DFT results

HSE06 hybrid DFT gives the N_O-N_O associate in alpha-Al2O3 in R-3c a trap level Et − Ev (2-/-) of 3.70 eV and a trap depth Ec − Et (2-/-) of 4.40 eV.